First-principles data

1. HfZrTa2Sn2 [I4mm]: r²SCAN unscreened plasma energy of free electrons 3.74 eV, least unscreened plasma energy over polarisations 3.51 eV, lowest plasmon 17.93 eV, sunlight absorbed by an opaque piece 45 %, daylight through a 10 nm film 25 %, width of hyperbolic range 0.00 eV
2. Y(TeO3)F [P21/m]: r²SCAN calculated least direct gap 3.72 eV
3. orthorhombic NdRhO3(100) contacted by face-centered cubic Pd(110): r²SCAN+rVV10 with HSE06 band edges (remark: this method failed a lab check: a barrier's change between two metals on one substrate; 4f levels left out) electron barrier 1.18 eV, hole barrier 1.09 eV
4. monoclinic barium bismuthate [C2/m], p-type carriers: HSE06 + SOC highest power factor over relaxation time (300 K) 28 ×10¹⁰ W/(m K² s), highest power factor over relaxation time (600 K) 58 ×10¹⁰ W/(m K² s), highest power factor over relaxation time (900 K) 80 ×10¹⁰ W/(m K² s)
5. gadolinium monosilicide (GdSi) [Pnma], (210) slab, top layer Si, then Gd: r²SCAN moment within spheres of topmost atoms (Gd) 7.24 μB
6. CsZnIn2Br5 [I4/mcm]: r²SCAN+rVV10 electrons per atom (filled shells, In 5p) 0.8, electrons per atom (filled shells, Br 4p) 5.5, band centre from the valence band top (filled shells, Br 4p) -2.36 eV
7. rhombohedral Ni3Se2 [R32], (10-10) surface, 5.1 Å film: LDA calculated band gap 0.0 eV
8. Li2GeSe3 [Cmc21]: HSE06 calculated least direct gap 2.89 eV, calculated band gap with spin-orbit coupling 2.48 eV
9. Ca3Cu2Zn2As4 [P-3m1], Li on Zn's site, in the growth that favours it most: r²SCAN with HSE06 band edges (remark: Its formation energy is below zero at every Fermi level, so either the crystal takes up this defect in bulk, or a competing phase that would limit it isn't listed) formation energy with Fermi level at valence band top (charge 0) -0.65 eV, formation energy with Fermi level at valence band top (charge -1) -0.64 eV
10. amorphous Si87K13 oxide: r²SCAN (remark: a learned potential made the glass) static dielectric constant 4.552
11. Be8CoIrAl2 [P-4m2], +1% uniaxial strain along [100], other dimensions held: PBEsol0 (remark: doubtful: the k-points may have missed a band edge, or a crossing of bands) calculated band gap 1.3 eV
12. MgMnS2 [R3m]: r²SCAN and HSE06 highest polar longitudinal frequency 405 cm-1
13. SrRuTeO6 [P312], at 600 K: r²SCAN lattice thermal conductivity (a) 3.1 W/(m K), lattice thermal conductivity (b) 3.1 W/(m K), lattice thermal conductivity (c) 1.6 W/(m K)
14. K3TlAt4 [P63/mmc]: HSE06 calculated least direct gap 3.61 eV
15. KGdSe2 [R-3m]: HSE06 (remark: doubtful: the k-points may have missed a band edge, or a crossing of bands) calculated band gap 2.6 eV
16. SrCa [Pmmn]: r²SCAN shear modulus 7.2 GPa, Young's modulus 18.5 GPa, Poisson ratio 0.29, density 2.14 g/cm³, hydrostatic bulk modulus 14.4 GPa, universal anisotropy index 5.8